First-principles data

DFT-r2SCAN run on La2Zn5Ga3 (Ibam) finished: bulk elastic modulus = 80 GPa
DFT-r2SCAN run on MnU2N3 (Immm) finished: bulk elastic modulus = 192 GPa
r2SCAN+rVV10 run on tetragonal Bi₅La₄Y (I4/m) finished: bulk elastic modulus = 54 GPa
DFT-PBEsol run on cubic P₃SSc₄ (Pm-3m) finished: bulk elastic modulus = 107 GPa